First-principles data

r²SCAN+rVV10 run on tetragonal Ag5Al (P4/mmm, tetragonal), under uniaxial strain of -1.5% in the [100] direction finished: density of states within about 0.2 eV of the Fermi level = 0.272 states/eV per atom
hybrid DFT (HSE06) run on (11-20)-oriented rhombohedral Ag2SrZn surface (R-3m, rhombohedral), 6.8 Å slab finished: density of states within about 0.2 eV of the Fermi level = 0.408 states/eV per atom
DFT (r2SCAN) run on alpha-Ta2C (P-3m1), +1.6% biaxial strain in the (11-20) plane, other dimensions held finished: density of states within about 0.2 eV of the Fermi level = 0.238 states/eV per atom, mean in-plane stress, positive in tension = 9.698 GPa
DFT (r2SCAN) run on tetragonal BaIn3Li (I-4m2, tetragonal) finished: density of states within about 0.2 eV of the Fermi level = 0.405 states/eV per atom, shear modulus (Hill average) = 24.70 GPa, Young's modulus (Hill average) = 60.05 GPa, elastic constant C11 = 69.58 GPa, elastic constant C12 = 11.63 GPa, elastic constant C13 = 22.59 GPa
r²SCAN+D3(BJ) run on (001)-oriented orthorhombic MoV3 surface (Cmcm, orthorhombic), 4.3 Å slab finished: density of states within about 0.2 eV of the Fermi level = 1.326 states/eV per atom
HSE12 run on (11-20)-oriented trigonal CN3Ta2V2 surface (P3m1, trigonal), 7.8 Å slab finished: density of states within about 0.2 eV of the Fermi level = 0.197 states/eV per atom
DFT (r2SCAN) run on monoclinic Pd4PtSe (C2/m, monoclinic) finished: density of states within about 0.2 eV of the Fermi level = 0.710 states/eV per atom
DFT (r2SCAN) run on trigonal B2Hf3N (P-3m1, trigonal), at the lattice parameters of Hf3C2N finished: density of states within about 0.2 eV of the Fermi level = 0.221 states/eV per atom
DFT (r2SCAN) run on orthorhombic CuLa2Ni (Amm2, orthorhombic) finished: density of states within about 0.2 eV of the Fermi level = 0.936 states/eV per atom, mean Fermi velocity = 3.331 10⁵ m/s
DFT-LDA run on Y2GaAl4Si (Amm2), +0.75% biaxial strain in the (001) plane finished: density of states within about 0.2 eV of the Fermi level = 0.257 states/eV per atom
DFT (PBEsol) run on TaW7 (P4/mmm), +1% biaxial strain in the (100) plane finished: density of states within about 0.2 eV of the Fermi level = 0.367 states/eV per atom, energy relative to the unstrained cell = 5.154 meV/atom, mean in-plane stress, positive in tension = 5.220 GPa
DFT (r2SCAN) run on trigonal Nb2C (niobium hemicarbide) (P-3m1, trigonal), +2% (11-20) biaxial strain, out-of-plane dimension fixed finished: density of states within about 0.2 eV of the Fermi level = 0.320 states/eV per atom, mean Fermi velocity = 3.298 10⁵ m/s, energy relative to the unstrained cell = 18.77 meV/atom, mean in-plane stress, positive in tension = 10.10 GPa